First-principles data

We ran r2SCAN+rVV10 on 1T-stannic selenide [P-3m1] and found that its unit cell volume (3 atoms) is 79.23 Å³ and its volume per atom is 26.41 Å³.

When Al1 Au1 Pd2 [P4/mmm] is calculated with DFT (PBEsol), the unit cell volume (Z = 1) is 59.30 Å³.

When Co4 Fe2 Pd1 [R3m] is calculated with EAM (force field), the unit cell volume (hexagonal axes) is 251.3 Å³ and the number of formula units Z is 3.

When Ru1 S1 Sb1 [Pbca] is calculated with r2SCAN+rVV10, the unit cell volume (24 atoms) is 434.6 Å³.